[vdW-DF3-opt2] C14 TiCr2 in P63/mmc: magnetic moment = 0.00 μB/formula unit
[r2SCAN meta-GGA] CuHg2BS4 in No. 82: magnetic moment = 0.00 μB per formula unit
[rev-vdW-DF2] ScAlTe3 (scandium aluminum telluride) in No. 160: total spin moment = 0.00 μB/formula unit
[r2SCAN meta-GGA] MgW2C3 (magnesium tungsten carbide) in No. 194: total spin moment = 0.00 μB/formula unit
[r2SCAN+U] KPu2I6 (potassium plutonium iodide) in No. 162: total magnetization per formula unit = 11.00 Bohr magnetons
[DFT (PBE)] BeAlVO4 (beryllium aluminum vanadium oxide) in No. 12: net moment per formula unit = 0.00 μB
[r2SCAN meta-GGA] Ca3CrFeO6 (calcium chromium iron oxide) in No. 167 (remark: another spin order may be lower): magnetic moment per formula unit = 1.99 μB
[DFT (PBE)] intermetallic Rh2VAl in No. 225: total magnetic moment = 1.6 μB/formula unit
[r2SCAN meta-GGA] Gd2Sc2Ga2O (gadolinium scandium gallium oxide) in No. 139: total magnetic moment per formula unit = 0.00 μB
[r2SCAN+U] Cu2RhF6 (copper rhodium fluoride) in No. 58: magnetic moment per formula unit = 1.00 μB
[PBEsol+SOC] ErTlSe2 (erbium thallium selenide) in No. 166 (remark: other calculations of this phase find no net moment): total magnetic moment = 2.65 μB per formula unit
[r2SCAN meta-GGA] intermetallic Cu2Fe5Pd in No. 44 (remark: another spin order may be lower): net magnetic moment = 14.31 μB/formula unit
[r2SCAN+rVV10] Ba3Ge4 (barium germanide) in No. 71: net moment = 0.00 μB/formula unit
[HSE06 hybrid DFT] intermetallic FeZn in No. 123: net moment = 2.85 μB/formula unit
[r2SCAN meta-GGA] LaBO3 in No. 167: total magnetic moment = 0.00 μB per formula unit
[r2SCAN meta-GGA] Sr3C4Te in No. 12: net magnetic moment = 0.00 μB per formula unit
[r2SCAN meta-GGA] intermetallic Co5Rh2Ni in No. 8 (remark: another spin order may be lower): magnetic moment = 11.58 μB/formula unit
[r2SCAN+U] NiAlTaO6 (nickel aluminum tantalum oxide) in No. 13: total magnetization per formula unit = 0.00 Bohr magnetons
[r2SCAN+rVV10] VReS3Se in P3m1 (remark: another spin order may be lower): total spin moment per formula unit = 1.17 μB
[r2SCAN meta-GGA] W9Al in P4/mmm: total magnetic moment = 0.00 μB per formula unit
[r2SCAN+U] NaVSO3F4 in No. 11 (remark: the magnetic order is undecided): total spin moment = 2.0 μB/formula unit
[r2SCAN meta-GGA] EuBe3Al2O7 (europium beryllium aluminum oxide) in No. 8 (remark: the magnetic order is undecided): net moment per formula unit = 7.00 μB
[r2SCAN+rVV10] intermetallic AgAu6Zn2Al in No. 123: magnetic moment = 0.00 μB/formula unit
[r2SCAN meta-GGA] Zr2NbGa2 in P4/mbm: total spin moment = 0.00 μB/formula unit
[OFR2] VPt5 in Cmmm: total spin moment = 0.00 μB per formula unit
[r2SCAN meta-GGA] NaNiGe (sodium nickel germanide) in No. 129: magnetic moment per formula unit = 0.00 μB
[r2SCAN meta-GGA] Y3MgN (yttrium magnesium nitride) in No. 221: magnetic moment = 0.00 μB/formula unit
[revTPSS] Mn3Fe3Sb2P in No. 174 (remark: another spin order may be lower): total magnetization per formula unit = 13.74 Bohr magnetons
[DFT (PBEsol)] Na2LiMnF6 (sodium lithium manganese fluoride) in No. 225 (remark: another spin order may be lower): net moment per formula unit = 4.0 μB
[r2SCAN+rVV10] ZrSi2N4 in P-3m1: magnetic moment = 0.00 μB/formula unit
[r2SCAN meta-GGA] AcPdPbBi in P4/nmm: magnetic moment = 0.00 μB per formula unit
[HSE06 hybrid DFT] Mn4TaNbO9 (manganese tantalum niobium oxide) in No. 158 (remark: another spin order may be lower): total magnetic moment = 20.00 μB per formula unit